Computed values

diffusion Monte Carlo on cohesion (with LDA's fixed nodes) run on Sr₃(SeO₃)₂Cl₂ [No. 5] finished: cohesive energy by diffusion Monte Carlo = 4.53 eV per atom